r2SCAN+U run on Mn3Nb(PO4)4 (P1) finished: linear pressure coefficient of E_g = 9.6 meV/GPa, calculated band-gap deformation potential dE_g/d ln V = -0.42 eV, calculated direct-gap volume deformation potential a_V = -0.37 eV, fractional change in magnetic moment per fractional change in volume = 0.04, bulk modulus −V(∂P/∂V) = 44.0 GPa
r2SCAN run on Ag2Ga2SeS3 (C2), neutral Ga vacancy, Ga-rich finished: defect formation energy without geometry optimisation = 5.07 eV, variation of the total magnetic moment = 1 μ_B